compound  space group  case  theory  remark  result
Li3As  P6/mmm  neutral As vacancy, 32-atom cell  PBE0  -  calculated energy gap between occupied and unoccupied states 0.000 eV; net spin magnetisation per cell 1 Bohr magnetons; largest on-site spin moment 0.016 Bohr magnetons
trigonal MoWS3Se  P3m1  Bi-on-S substitution (site 2 of 3), with 16.7% bismuth  PBE+D3(BJ)  -  calculated energy gap between occupied and unoccupied states 0.000 eV
tetragonal NbAs  I4_1md  -  HSE06@PBE  -  calculated energy gap between occupied and unoccupied states 0.027 eV
triclinic BiSb3Se2Te4  P1  -  PBE+D3(BJ)  doubtful: the k-points may have missed a band edge, or a crossing of bands  calculated energy gap between occupied and unoccupied states 0.174 eV
hexagonal Ru2Ba3KO9  P6_3/mmc  neutral vacant O site (6-fold site), simulation box of 30 atoms  DFT-LDA  doubtful: the moment doesn't fit the electron count, so bands are partly filled on this k-mesh  calculated energy gap between occupied and unoccupied states 0.000 eV
hexagonal AuCaAs  P6_3/mmc  -  r2SCAN meta-GGA  -  calculated energy gap between occupied and unoccupied states 0.000 eV
trigonal MoWS2Te2  P3m1  neutral vacant Mo site, simulation box of 24 atoms  DFT-LDA  -  calculated energy gap between occupied and unoccupied states 0.000 eV
trigonal Al2InSb3  P3m1  neutral vacant Al site (site 2 of 2), simulation box of 24 atoms  DFT-LDA  -  calculated energy gap between occupied and unoccupied states 0.000 eV
trigonal AlGaNP  P3m1  -  HSE06 hybrid DFT  doubtful: the step to a band edge, which was taken from another method's bands, may not hold here  calculated energy gap between occupied and unoccupied states 0.000 eV